DFT results

MACE-MPA-0 (machine-learned potential) predicts that the (1 1 1) Nb surface in Fd3̄m (11.0 Å thick layer) has a surface formation energy of 2.00 J/m2. Experiment gives Nb (Im-3m) a mean surface energy of 2.1 J/m² (high temperature, near melting point).

HSE gives the (1 1 0) Ba₄MgIn surface in P4/mmm (12.0 Å thick layer) (remark: doubtful: it includes the strain energy of another functional's geometry) a surface formation energy of 0.38 J/m2.

r²SCAN+rVV10+SOC predicts that the (1 1 0) ScPtAgZn surface in F4̄3m (6.8 Å thick layer) has a surface formation energy of 1.45 J/m2.

r²SCAN predicts that the (1 1 2̄) yavapaiite-type BaGe(PO₄)₂ surface in C2/m (terminated by O over O and 2 O) has a surface formation energy of 0.71 J/m2.

mBEEF gives the (001) surface of TaPt2 in Pnma (17.0 Å film) (remark: doubtful: it includes the strain energy of another functional's geometry) a surface formation energy of 2.08 J/m2.

r²SCAN gives the (100) surface of α-KHF2 in I4/mcm (ending in F over KH) a surface formation energy of 0.28 J/m2.

r²SCAN predicts that the (013) surface of Gd2CrNiSi4 in Pmmn has a surface formation energy of 1.66 J/m2.

r²SCAN predicts that the (0 0 1) CaAl₂Se₄ surface in Fddd (remark: may be polar) has a surface formation energy of 0.92 J/m2.

r²SCAN gives the (0001) Ni₃GaTeSe surface in P6₃mc a surface formation energy of 0.08 J/m2.

r²SCAN predicts that the (0 1 0) Sr₆Mg₇H₂₆ surface in C2/m (terminated by a half layer of Mg₂H₁₆ over Sr₆Mg₅H₁₀) has a surface formation energy of 0.64 J/m2.

GGA-PBEsol gives the (010) surface of Mg2Zn2S3Te in Cm (4.0 Å film) a surface formation energy of 0.35 J/m2.

r²SCAN+rVV10 predicts that the (101̄1) BaCdInBi₂ surface in P6₃/mmc (remark: perhaps lowered by a distortion) has a surface formation energy of 0.57 J/m2.

r²SCAN gives the (0 0 1) Cu₂Au surface in Cmcm a surface formation energy of 1.42 J/m2.

vdW-DF2 predicts that the (100) surface of RhCo5Ni2 in Pmmn (10.1 Å film) (remark: doubtful: it includes the strain energy of another functional's geometry) has a surface formation energy of 1.63 J/m2.

r²SCAN predicts that the (001) surface of CoTeO3 in Pnma has a surface formation energy of 0.32 J/m2.

r²SCAN gives the (110) surface of Mg6Pd in Cmcm (ending in Mg over 2 Mg) a surface formation energy of 0.84 J/m2.